* Ca7Fe2O10 (space group #164): r2SCAN+U conventional cell volume (19 atoms) 252.5 Å³
* V4PdPt (space group #10): r²SCAN conventional cell volume (6 atoms) 83.03 Å³
* Y2Hf2O7 (space group #38): r²SCAN conventional cell volume 277.6 Å³, number of formula units Z 2
* NiB (space group P63/mmc): PBEsol conventional cell volume 33.30 Å³, number of atoms in the cell 4